Computed values

| Formula | Symmetry | Theory | Remark | E$_{form}$ [eV atom⁻¹] |
|---|---|---|---|---|
| CrFeCoGe | F$\bar{4}$3m, cubic | OFR2 | doubtful: it includes the strain energy of another functional's geometry | 0.0 |